DFT results

| Formula | Symmetry | Theory | Result |
|---|---|---|---|
| LaNi2P2 | I4/mmm, #139 | r²SCAN | ħω_p 4.5 eV; Fermi-surface rms of the electron group velocity 0.45 ×10⁶ m/s; logarithmic average phonon frequency ω_log 14 meV; Allen–Dynes root-mean-square phonon frequency ω_2 20 meV; λ⟨ω²⟩ 290 meV²; phonon energy ħω where cumulative λ(ω) reaches λ/2 13 meV |
| CuIr2La2 | Immm, #71 | PBEsol+SOC | ω_p (E ∥ a) 4.2 eV; b-axis plasma energy 2.9 eV; plasma energy along the c axis 4.2 eV |
| Bi2Tl | P6/mmm, #191 | PBEsol+SOC | ħω_p 6.3 eV; Fermi-surface rms of the electron group velocity 0.96 ×10⁶ m/s; logarithmic average phonon frequency ω_log 4.1 meV; Allen–Dynes root-mean-square phonon frequency ω_2 5.3 meV; λ⟨ω²⟩ 43 meV²; phonon energy ħω where cumulative λ(ω) reaches λ/2 4.0 meV |
| P3Sc4Se | Cmmm, #65 | r²SCAN | ω_p (E ∥ a) 3.9 eV; b-axis plasma energy 4.0 eV; plasma energy along the c axis 4.1 eV |
| BaNi2Si2 | Cmcm, #63 | r²SCAN | ħω_p 3.2 eV; Fermi-surface rms of the electron group velocity 0.49 ×10⁶ m/s; logarithmic average phonon frequency ω_log 18 meV; Allen–Dynes root-mean-square phonon frequency ω_2 25 meV; λ⟨ω²⟩ 130 meV²; phonon energy ħω where cumulative λ(ω) reaches λ/2 19 meV |
| Au2Ca | Imma, #74 | PBEsol+SOC | ħω_p 5.1 eV; Fermi-surface rms of the electron group velocity 0.81 ×10⁶ m/s; sum of the spin-up and spin-down DOS at the Fermi energy 0.33 per eV per atom; λ_ep 0.27; λ_tr 0.26; phonon energy ħω where cumulative λ_tr(ω) reaches λ_tr/2 6.3 meV |
| Al3LaNi2 | Cmcm, #63 | r²SCAN | ω_p (E ∥ a) 3.8 eV; b-axis plasma energy 3.2 eV; plasma energy along the c axis 3.0 eV |
| CsRu2As2 | I4/mmm | r²SCAN | ħω_p 3.0 eV; Fermi-surface rms of the electron group velocity 0.40 ×10⁶ m/s; sum of the spin-up and spin-down DOS at the Fermi energy 0.54 per eV per atom; λ_ep 0.32; λ_tr 0.27; phonon energy ħω where cumulative λ_tr(ω) reaches λ_tr/2 15 meV |
| LaRhIn | P-62m | r²SCAN | ω_p (E ∥ a) 2.9 eV; plasma energy along the c axis 3.9 eV |
| N3Sc2Zr2 | C2/m, #12 | r²SCAN | ħω_p 3.0 eV; Fermi-surface rms of the electron group velocity 0.40 ×10⁶ m/s; logarithmic average phonon frequency ω_log 32 meV; Allen–Dynes root-mean-square phonon frequency ω_2 40 meV; λ⟨ω²⟩ 500 meV²; phonon energy ħω where cumulative λ(ω) reaches λ/2 30 meV |
| WGe2 | I4/mmm | PBEsol+SOC | ω_p (E ∥ a) 2.9 eV; plasma energy along the c axis 4.1 eV |
| HfIrRhZn | F-43m, #216 | PBEsol+SOC | ħω_p 2.6 eV; Fermi-surface rms of the electron group velocity 0.62 ×10⁶ m/s; logarithmic average phonon frequency ω_log 13 meV; Allen–Dynes root-mean-square phonon frequency ω_2 16 meV; λ⟨ω²⟩ 17 meV²; phonon energy ħω where cumulative λ(ω) reaches λ/2 14 meV |
| TiW | Amm2, #38 | PBEsol+SOC | ω_p (E ∥ a) 3.5 eV; b-axis plasma energy 5.0 eV; plasma energy along the c axis 3.9 eV |